First-principles data

Formula  Symmetry  Method  Result
IrMo$_4$Ti$_5$  P4/mmm  DFT (LDA)  conventional cell volume 148.4 Å³; number of formula units Z 1
Li2RhIn  F-43m  r2SCAN+rVV10  conventional cell volume (16 atoms) 243.2 Å³